{"formula": "AlRhPdZn intermetallic", "sg": "Imm2", "xc": "MACE-MPA-0 (machine-learned potential)", "unit cell volume (8 atoms) [Å³]": 111.8, "volume per atom [Å³]": 13.97}
{"formula": "CuBiIn4 intermetallic", "sg": "P4/mmm", "xc": "MACE-MPA-0 (machine-learned potential)", "unit cell volume (6 atoms) [Å³]": 165.4}
{"formula": "palladium germanide (Pd3Ge2)", "sg": "Cmcm", "xc": "DFT-r2SCAN", "unit cell volume [Å³]": 316.4, "number of formula units Z": 4, "volume per atom [Å³]": 15.82}
{"formula": "Cu12Al3Ag intermetallic", "sg": "C2/m", "xc": "EAM (force field)", "remark": "doubtful: it relaxed to a cell whose proportions differ from the given one's by over 8%", "unit cell volume [Å³]": 426.7, "number of formula units Z": 2}